tetragonal ZrWTi2Si4 (I-4m2)
functional: DFT (r2SCAN)
cell volume (Z = 2): 270.3 Å³
volume per atom: 16.89 Å³

Ti5Ga2C4 (R-3m)
functional: DFT (r2SCAN)
cell volume (hexagonal axes): 405.9 Å³
number of atoms in the cell: 33

monoclinic OsSbSe (P21/c)
functional: DFT (PBEsol)
cell volume (Z = 4): 236.5 Å³

Cu2HgSiTe4 (C2)
functional: DFT-LDA
cell volume (16 atoms): 433.8 Å³

orthorhombic CdMg2SSe2 (Imm2)
functional: PET-MAD-S 1.6+D3(BJ) (machine-learned potential)
cell volume: 305.2 Å³
number of formula units Z: 2
volume per atom: 25.43 Å³

orthorhombic TaW (Cmmm)
functional: SevenNet-0 (machine-learned potential)
cell volume (Z = 2): 68.45 Å³
volume per atom: 17.11 Å³

rhombohedral SrAgTeI (R-3m)
functional: r2SCAN+rVV10
cell volume (hexagonal axes, 24 atoms): 835.9 Å³

tetragonal LaMnNiSi2 (I-4m2)
functional: DFT (r2SCAN)
cell volume (Z = 2): 173.1 Å³